HSE06 gives ScGaI (space group P$\bar{3}$m1, No. 164) a theoretical electronic band gap of 0.00 eV. r2SCAN+rVV10 predicts that Ba2ZnSb2 (space group Ibam) has an energy above the hull (EAH) of 0.0 meV/atom, a cohesive energy of 3.42 eV per atom, a mass per unit volume of 5.46 g/cm^3 and an E$_{form}$ (SOC) of -1.076 eV per atom.